1. monoclinic Ti2V2O7 [C2/m]: DFT-PBEsol volume of the unit cell 262.6 Å³, number of atoms in the cell 22, volume per atom 11.94 Å³
2. Hf5CP2N2 [Cm]: DFT (r2SCAN) conventional cell volume (20 atoms) 285.8 Å³